Simulation summary

Crystal & Space group & Case & Method & Remark & Result \\
\hline
orthorhombic K$_{4}$IBr$_{3}$ & Cmmm & - & r²SCAN+rVV10 & - & nearest neighbours (K–Br) 3.25 Å; nearest neighbours (K–I) 3.41 Å \\
tetragonal CaAg$_{5}$F$_{8}$ & I$\bar{4}$ & Cu$_\text{Ag}$ (4-fold site), 1 in 10 & r2SCAN meta-GGA & - & density of states within about 0.4 eV of the Fermi level 0.239 states/eV per atom; spin polarisation near the Fermi level 0.47 %; net spin moment of the cell 0.999 μB; largest spin moment on one atom 0.719 μB \\
orthorhombic Sc$_{2}$SiO$_{5}$ & Cmc2$_{1}$ & - & rigid-ion Morse (force field) & - & volume 11.5 Å³ per atom \\
orthorhombic Sr$_{2}$NiCuGe$_{4}$ & Amm2 & - & r2SCAN meta-GGA & - & wavelength (dip in reflectance) 530 nm; reflectance (dip in reflectance) 38 % \\
orthorhombic YNiB$_{2}$ & Amm2 & at 6 GPa & HSE06 hybrid DFT & - & lowest optical phonon at the zone centre (negative if imaginary) 150.8 cm⁻¹ \\
amorphous Si40Al31Hf29 oxide & - & - & r²SCAN+rVV10 & a learned potential made the glass & electronic dielectric constant 2.94; static dielectric constant 8.65 \\
tetragonal Ba$_{3}$HfS$_{5}$ & I4/mcm & - & r²SCAN+rVV10 & - & electron density of states mass 1.7 m_e; effective density of conduction states at 300 K 5.7e+19 per cm³; distance to the next conduction band 0.35 eV; hole mass 0.81 m_e; hole density of states mass 0.96 m_e; effective density of valence states at 300 K 2.4e+19 per cm³ \\
triclinic YPSe$_{2}$S$_{2}$ & P$\bar{1}$ & - & r²SCAN+rVV10 shifted to the HSE06 gap & - & calculated onset above band gap 0.14 eV; onset of direct absorption at 10 per μm 3.59 eV; direct absorption at 589 nm 0.00 per μm; efficiency of an ideal solar cell 0.5 μm thick by direct absorption 10.3 % \\
rhombohedral Ir$_{3}$Sn$_{4}$ & R$\bar{3}$m & (10$\bar{1}$1) face, 10.7 Å film & r2SCAN meta-GGA & doubtful & density of states within about 0.2 eV of the Fermi level 0.491 states/eV per atom \\
C18H16N4O & C2/c & - & r²SCAN+rVV10 & - & mean Bader basin volume (C) 10.7 Å³; mean Bader basin volume (H) 5.5 Å³; mean Bader basin volume (O) 19.6 Å³; mean Bader basin volume (N) 13.7 Å³ \\
orthorhombic YMnRu & Imma & - & r2SCAN meta-GGA & - & field gradient Vzz (Ru) -4.76 ×10²¹ V/m²; field gradient's asymmetry (Ru) 0.39; quadrupole coupling size (Ru) 53.0 MHz; highest NQR line (Ru) 15.4 MHz \\
rhombohedral Ni$_{3}$S$_{2}$ & R32 & - & vdW-DF-cx & - & spin moment of Ni 0.00 μB \\
orthorhombic Rb$_{2}$CuFeSe$_{4}$ & Fddd & - & r²SCAN+rVV10 & - & magnetisation 0.16 T; spin polarisation at Fermi level 100 % \\
orthorhombic Eu$_{2}$ScNbO$_{7}$ & Imma & 151Eu Mössbauer parameters & r2SCAN meta-GGA & - & mean isomer shift against EuF3 0.1 mm/s \\
monoclinic AgAuCl$_{4}$ & C2/c & (001) face, terminated by a half-occupied layer of Ag over Cl & r²SCAN+rVV10 & - & mean surface energy 0.25 J/m²; mean tensile surface stress averaged over directions -0.1 N/m \\
tetragonal Ag$_{8}$Ga & I4/mmm & - & r2SCAN meta-GGA & - & energy of formation 0.01 eV per atom \\
hexagonal La$_{3}$NiAlS$_{7}$ & P6$_{3}$ & at 600 K & r2SCAN meta-GGA & - & median free path (heat carriers) 23 nm; median speed (heat carriers) 2.5 km/s; median lifetime (heat carriers) 7.1 ps \\
cubic MgNiIrAl & F$\bar{4}$3m & - & r2SCAN meta-GGA & - & mean interband ε2 from 800 to 2500 nm 37 \\
monoclinic HfZrI$_{4}$Cl$_{2}$ & Pm & 2 + 2 superlattice & r²SCAN+D3(BJ) & - & energy of formation -1.56 eV per atom \\
orthorhombic SmNiGa$_{4}$ & Cmcm & - & r2SCAN meta-GGA & - & energy of formation -0.58 eV per atom \\
inverse Heusler Mn$_{2}$RhGa & - & - & r2SCAN meta-GGA & - & colour CIELAB (L*) 72; colour CIELAB (a*) 1; colour CIELAB (b*) -2; colour CIELAB (C*) 2 \\
monoclinic Na$_{3}$LiZr$_{2}$O$_{6}$ & C2/m & - & r2SCAN meta-GGA & - & energy above hull 5 meV/atom; cohesive energy 5.61 eV/atom; density 4.12 g/cm³ \\
3C-SiC & - & Au$_\text{Si}$, 1 in 27 & r2SCAN meta-GGA & - & lattice constant a 4.378 Å; mean distance from the doped site to its 4 nearest neighbours 2.121 Å; change in volume per atom 1.496 % \\
tetragonal ZnSb$_{2}$O$_{4}$ & P4$_{2}$/mbc & Zn$_\text{i}$, in the growth that favours it most & r²SCAN with HSE06 band edges & further charges may be stable & formation energy with Fermi level at valence band top (charge +2) -0.82 eV; formation energy with Fermi level at valence band top (charge +1) 1.35 eV; formation energy with Fermi level at valence band top (charge 0) 3.23 eV \\